Computed values

With r²SCAN, we obtain for V3Rh3Pt2 (Pmmm) an energy above hull of 37 meV/atom, a cohesive energy of 5.73 eV/atom, a states at Fermi level of 0.79 per eV per atom, an unenhanced Sommerfeld coefficient of 14.88 mJ/(mol K²), a density of 12.71 g/cm³ and a formation energy with spin-orbit coupling of -0.513 eV/atom.